Calculated properties

[DFT (r2SCAN)] AgZnF3 in R-3c: electron effective mass = 0.44 m_e
[DFT (r2SCAN)] sodium strontium thallium chloride NaSrTlCl6 in P312: electron effective mass = 0.70 m_e